Calculated properties

Cu2HN (R3m) | PBE+D3(BJ) | cell volume (hexagonal axes, 12 atoms) 115.3 Å³ | volume per atom 9.607 Å³
AlNb2TaV2 (C2/m) | SOGGA | volume of the conventional unit cell (Z = 2) 188.8 Å³
Cs2HgCl4 (Pnma) | PBE0 | unit cell volume (Z = 4) 1081 Å³
Ga2O3 (P63/mmc) | r²SCAN | volume of the unit cell 101.9 Å³ | number of formula units Z 2
NiPt2Sc3 (P4/mmm) | r²SCAN | volume of the conventional unit cell (6 atoms) 102.2 Å³ | volume per atom 17.03 Å³
Bi2SbSe5 (P2/m) | r²SCAN+rVV10 | unit cell volume 933.4 Å³ | number of atoms in the cell 32
Li2CaRuF8 (Cmmm) | r²SCAN | unit cell volume 295.9 Å³ | number of formula units Z 2
CoSiZn2 (P21) | r²SCAN | unit cell volume 980.8 Å³ | number of atoms in the cell 80